First-principles data

Zr2YN3 (space group I4/mmm) by DFT (PBEsol) -> average surface energy of the equilibrium crystal shape 1.365 J/m2, flatness of the equilibrium crystal habit 1, elongation of the equilibrium crystal shape 1.01, Wadell sphericity of the Wulff polyhedron 0.81, E_form (5 nm NP) -1.729 eV/atom
Ba3Ag4In2 (space group C2/m) by r2SCAN meta-GGA -> electronic DOS at the Fermi energy 0.65 per eV per atom
P42/mnm SnO2(110) on F-43m CdTe(100), fit 2 by r2SCAN+rVV10 -> work of separation 1.01 J/m2, minimum distance across the interface d_min 2.21 Å, interface dipole potential step ΔV -0.263 eV
Cr4Hf2Ge5 (space group Ibam) by r2SCAN meta-GGA -> electronic DOS at the Fermi energy 0.56 per eV per atom
Sc4Mg3Se8 (space group C2/m) by r2SCAN meta-GGA -> electronic DOS at the Fermi energy 0.27 per eV per atom
Ag2Ti3Ge3 (space group Cmcm) by r2SCAN meta-GGA -> average volume per atom 16.5 A^3/atom
TlAgSeO4 (space group I-4) by r2SCAN shifted to the HSE06 gap -> refractive index n (λ → ∞) 1.92, ε_∞ 3.69, optical constant n at 589 nm 1.98, Δn (long-wavelength limit) 0.072, birefringence value (Δn) at λ = 589 nm 0.087, Abbe coefficient 21
AgIr3La2Ge4 (space group P-4m2) by r2SCAN meta-GGA -> optical dielectric constant (real part, 633 nm) -3.4, imaginary part of the dielectric function at 633 nm 11
Mo4WV4 (space group I4/mmm) by r2SCAN meta-GGA -> EFG V_zz (Mo) 0.80 ×10²¹ V/m², EFG asymmetry (Mo) 0.18, magnitude of e²qQ/h at the Mo site 0.425 MHz, frequency of the uppermost Mo NQR line 0.127 MHz
Cu2PtCo2 (space group Cmmm) by r2SCAN meta-GGA -> G 82 GPa, elastic modulus (E) 216 GPa
Ca2Sc2Sn2O (space group I4/mmm) by r2SCAN meta-GGA -> bulk elastic modulus 64 GPa
Al3AgO5 (space group P-1) by r2SCAN meta-GGA -> magnetic moment per atom 0.00 μB/atom
TaZr2BaC2N2 (space group R-3m) by r2SCAN meta-GGA -> enthalpy of formation -1.11 eV/atom
cubic calcium difluoride, conduction electrons by PBEsol on HSE06 bands -> carrier drift mobility (300 K) 36 cm²/Vs, weighted mobility μ_w at 300 K 15 cm²/Vs, diffusivity at 300 K 0.93 cm²/s, τ_m(300 K) 12 fs, percentage of resistivity due to acoustic-phonon scattering, rounded to the nearest 5 percent 0.00, conductivity effective mass at 300 K 0.57 m0
AlCo5IrMo (space group Amm2) by DFT (PBEsol) -> enthalpy of formation -0.16 eV/atom
RuMg2Na2H8 (space group Pbam) by r2SCAN meta-GGA -> Pugh ratio (K/G) 1.41, longitudinal sound velocity v_L 5.87 km s⁻¹, transverse sound velocity 3.54 km s⁻¹, Debye sound velocity v_D 3.92 km s⁻¹, θ_D 534 K, lower limit of lattice thermal conductivity 1.5 W/(m K)
Na5LiMn2(CO3)2(PO4)2 (space group Pm) by r2SCAN+U -> formation energy relative to the convex hull 12 meV per atom, theoretical density 2.95 g/cm³
Ga2Zn2Pt2Ag (space group R-3m) by DFT (PBEsol) -> wavenumber of the lowest-lying optical phonon at the Brillouin zone centre (negative if imaginary) 56.63 cm-1, ab-plane electron-phonon resistivity at 300 K 8.391 μΩ cm, ρ_c (phonon-limited, 300 K) 39.51 μΩ cm, λ_ep 0.391, electron mean free path at 300 K 11.95 nm
C18H20Au2N8 (space group P-1) by r2SCAN+rVV10 -> elastic tensor component C44 13.5 GPa, elastic tensor component C55 14.8 GPa, elastic tensor component C66 8.5 GPa, elastic tensor component C14 0.6 GPa, elastic tensor component C15 2.8 GPa, elastic tensor component C16 -2.7 GPa
interface of β-Al0.5In0.25Ga1.25O3 with β-Al0.5In0.5GaO3, pseudomorphic on β-Al0.5In0.25Ga1.25O3(−201) by a dielectric-dependent hybrid with spin–orbit coupling -> conduction band offset ΔE_c (positive if lower in the first layer) -0.135 eV, calculated band gap E_g of the first layer 5.127 eV, calculated band gap E_g of the second layer 4.773 eV
BeTl2Br4 (space group P2_1/m) by r2SCAN+rVV10 -> rms displacement of Tl along the a axis at 298 K 0.189 Å, r.m.s. amplitude of vibration of thallium parallel to the b axis at 298 K 0.224 Å, u_rms of Tl along c at 298 K 0.173 Å, rms displacement of Be along the a axis at 298 K 0.159 Å, r.m.s. amplitude of vibration of beryllium parallel to the b axis at 298 K 0.156 Å, u_rms of Be along c at 298 K 0.150 Å
ordered CdTe0.2S0.8 (space group R3m), holes by r2SCAN with spin–orbit coupling (remark: The undoped crystal's own electrons and holes change the coefficient by 10 μV/K or more up to 10¹⁹ per cm³ at 300 K, up to 10¹⁹ at 600 K and up to 10²⁰ at 900 K, and the second set's often at heavier doping and lower temperature too. Those values, of which some even have their sign reversed, hang on the gap, and on giving electrons and holes the same relaxation time. r2SCAN can close a real gap. HSE06 gives these bands a gap of 0.31 eV) -> maximum PF/τ at 300 K 2.1 ×10¹⁰ W/(m K² s), maximum PF/τ at 600 K 3.2 ×10¹⁰ W/(m K² s), maximum PF/τ at 900 K 6.1 ×10¹⁰ W/(m K² s)
Hf3CPN (space group P-3m1) by r2SCAN meta-GGA -> bare conduction-electron plasma energy E_p 3.42 eV, lowest principal unscreened plasma frequency 1.73 eV, lowest plasmon energy 20.70 eV, plasmonic quality factor −ε_1/ε_2 at 633 nm 0.62, percentage of solar radiation absorbed by an opaque slab 40 %, luminous transmittance of a 10 nm thick film 33 %
Pt3Mg2Sb (space group R-3m) by r2SCAN meta-GGA -> bare conduction-electron plasma energy E_p 5.54 eV, lowest principal unscreened plasma frequency 3.70 eV, lowest plasmon energy 15.60 eV, plasmonic quality factor −ε_1/ε_2 at 633 nm 0.35, percentage of solar radiation absorbed by an opaque slab 37 %, luminous transmittance of a 10 nm thick film 28 %